Computed values

Task: estimate the r2SCAN+rVV10 result for amorphous Si70Al30 oxynitride with 67% N (remark: a learned potential made the glass; this method failed its lab check; its conductivities tend to be low).
Answer: Allen–Feldman thermal conductivity κ_AF at T = 600 K 1.68 W/(m·K)